Simulation summary

[r²SCAN] LaTa2Ir2 [I4/mmm]: unit cell volume = 212.3 Å³, number of atoms in the cell = 10